DFT results

Zr2MgN2Cl4 in P-3m1 / r2SCAN+rVV10 / atomic volume: 19 Å3/atom